Compound & Space group & Case & Functional & Remark & Result \\
\hline
AuSrSi & I$\bar{4}$m2 & - & HSE06 & - & D(E) averaged from about 0.2 eV below to about 0.2 eV above E$_F$ 0.502 states/eV per atom \\
In$_2$PtPd & Fm$\bar{3}$m & in the PdNiIn$_2$ lattice & PBEsol+SOC & - & D(E) averaged from about 0.2 eV below to about 0.2 eV above E$_F$ 0.327 states/eV per atom \\
Ga3NPSb & P3m1 & at 8 GPa & LDA & doubtful & D(E) averaged from about 0.2 eV below to about 0.2 eV above E$_F$ 0.215 states/eV per atom \\
PdAgC2 & R-3m & - & HSE06 & - & D(E) averaged from about 0.2 eV below to about 0.2 eV above E$_F$ 0.340 states/eV per atom; average electron speed at the Fermi level 5.069 10⁵ m/s \\
Bi$_2$PtNi & P$\bar{3}$m1 & - & HSE06 & - & D(E) averaged from about 0.2 eV below to about 0.2 eV above E$_F$ 0.460 states/eV per atom; average electron speed at the Fermi level 8.892 10⁵ m/s \\
GdAg2In & Fm-3m & +6.75% shear strain between [110] and [001] & r2SCAN & - & D(E) averaged from about 0.2 eV below to about 0.2 eV above E$_F$ 0.346 states/eV per atom; average electron speed at the Fermi level 7.016 10⁵ m/s; near-E$_F$ spin polarization -17.01 %; highest spin moment of any atom 7.138 μB; E$_{strained}$ − E$_{unstrained}$ 12.74 meV atom⁻¹; stress in shear 2.820 GPa \\
GeSi$_6$C & P3m1 & under biaxial strain of +0.5% in the (0001) plane & WC & - & D(E) averaged from about 0.2 eV below to about 0.2 eV above E$_F$ 0.099 states/eV per atom \\
AgAu$_2$Sc$_3$ & P4/mmm & - & mBEEF & - & D(E) averaged from about 0.2 eV below to about 0.2 eV above E$_F$ 0.611 states/eV per atom \\